When Nb3CN2 in P63/mcm (compare: mixture) is calculated with PBEsol against the same mixture, the formation energy with respect to competing phases (PBEsol) is 11 meV atom⁻¹.
We ran PBEsol against the same mixture on KRh$_4$Zn$_2$P$_2$ in P4/mmm (compare: mixture) and found that its formation energy with respect to competing phases (PBEsol) is 54 meV atom⁻¹.
We ran PBEsol against the same mixture on AcNiSb in P6$_3$/mmc (compare: mixture) and found that its formation energy with respect to competing phases (PBEsol) is -17 meV atom⁻¹.
We ran PBEsol against the same mixture on Na$_3$Li$_4$Cu$_2$Cl$_{11}$ in P$\bar{1}$ (compare: mixture) and found that its formation energy with respect to competing phases (PBEsol) is 37 meV atom⁻¹.